Calculated properties

r2SCAN run on Al3RhC3 (R-3m), random alloy (remark: The cell didn't keep the structure that is given, since its atoms moved up to 1.4 Å from their sites, so its values are those of a distorted form) finished: average length of the aluminum–carbon bonds in this structure = 2.04 Å, average length of the rhodium–carbon bonds in this structure = 2.17 Å